Simulation summary

Compound	Symmetry	Functional	Total spin moment [μB per formula unit]
sodium thallium chloride (NaTl$_{3}$Cl$_{4}$)	Pm-3m	r2SCAN	0.00